First-principles data

Fr<sub>3</sub>RuH<sub>7</sub> in Fmm2, no. 42; r2SCAN; volume: 18.9 Å³ per atom
C<sub>5</sub>H<sub>5</sub>N<sub>3</sub>OS in P2<sub>1</sub>/c, no. 14; r2SCAN+rVV10; E<sub>f</sub>: -0.08 eV per atom